{"formula": "monoclinic As2ClLu5O10", "sg": "C2/m", "xc": "r2SCAN with spin–orbit coupling", "valence-band spin splitting Δ_v [meV]": 0.00, "valence-band linear Rashba/Dresselhaus spin-splitting coefficient [eV Å]": 0.00, "conduction band spin-splitting energy [meV]": 0.00, "spin-splitting parameter α of the conduction band [eV Å]": 0.00}
{"formula": "triclinic C12H14N4O4", "sg": "P-1", "xc": "r2SCAN with spin–orbit coupling", "valence-band spin splitting Δ_v [meV]": 0.00, "valence-band linear Rashba/Dresselhaus spin-splitting coefficient [eV Å]": 0.00, "conduction band spin-splitting energy [meV]": 0.00, "spin-splitting parameter α of the conduction band [eV Å]": 0.00}